Computed values

C15H22O2 in C2 by r2SCAN+rVV10 => hull distance 124 meV/atom, cohesive energy per atom 4.62 eV/atom, density 1.24 g/cc